Simulation summary

1. BeGaNS (space group Pca21): HSE06 with spin-orbit coupling where it matters, over all directions electron effective mass 0.34 m0
2. TiAu₄ (space group I4/m, tetragonal): hybrid DFT (HSE06) mean atomic volume 16.9 Å³/atom
3. MgZnGe (space group P4/nmm, tetragonal): DFT (r2SCAN) unscreened free-electron (Drude) plasma energy 4.21 eV, smallest principal value of unscreened ħω_p 3.24 eV, lowest plasmon energy ħω_pl 14.36 eV, fraction of incident sunlight absorbed by an opaque specimen 49 %, visible light transmittance of a 10 nm film 14 %, width of the hyperbolic frequency range 0.00 eV
4. chalcopyrite ZnSiP2 (space group I-42d): DFT (r2SCAN) largest electro-optic tensor element rij 2.56 pm/V, maximum n³r 74.9 pm/V, largest n³r divided by the dielectric constant along the field 6.67 pm/V
5. Na₂ReI₆ (space group P-31m, trigonal): BEEF-vdW (remark: not the ground state) calculated band gap Eg 0.76 eV
6. cubic diamond (C), substitutional boron adjacent to substitutional tin: hybrid DFT (HSE06) (remark: shallow levels aren't counted) max. stable charge state 1 e, q_min (most negative stable charge) -1 e
7. RhAs on c-BN(001): r2SCAN with HSE06 band edges (remark: this method failed its lab check) barrier height ΦBn 3.24 eV, barrier height ΦBp 2.54 eV
8. RbLiHgBr₄ (space group P2₁/m, monoclinic): r2SCAN+rVV10 mh* along b 0.46 m0, hole effective mass at 4° from the normal to the bc plane 5.4 m0, effective mass of holes at 4° to the c-axis 27 m0
9. CoAs2 (space group Pnnm): r2SCAN + SOC (remark: The undoped crystal's own electrons and holes change the coefficient by 10 μV/K or more up to 10²¹ per cm³ at 300 K, up to 10²¹ at 600 K and up to 10²¹ at 900 K, and the second set's often at heavier doping and lower temperature too. Those values, of which some even have their sign reversed, hang on the overlap, and on giving electrons and holes the same relaxation time. r2SCAN can close a real gap. HSE06 gives these bands no gap) relaxation-time-normalized electrical conductivity of the undoped crystal at 300 K 200 ×10¹⁸ per Ω m s, relaxation-time-normalized electrical conductivity of the undoped crystal at 600 K 200 ×10¹⁸ per Ω m s, relaxation-time-normalized electrical conductivity of the undoped crystal at 900 K 200 ×10¹⁸ per Ω m s
10. Mg2Y2Cu (space group C2/c): r2SCAN+SOC density of states within about 0.4 eV of the Fermi energy 0.802 states/eV per atom
11. Mg₃Pd₂Ga₉ (space group Immm, orthorhombic): DFT (r2SCAN) volume-specific absorption cross-section σ_abs/V of a small sphere in H₂O (400–700 nm) 9.3 μm²/μm³, volume-specific absorption cross-section σ_abs/V of a small sphere in H₂O (700–1350 nm) 3.1 μm²/μm³
12. Ba₂CuFeO₃S (space group P4/nmm, tetragonal), biaxial ε∥ = -2.4%, (100) plane: hybrid DFT (HSE06) max. atomic spin moment ms 4.136 μ_B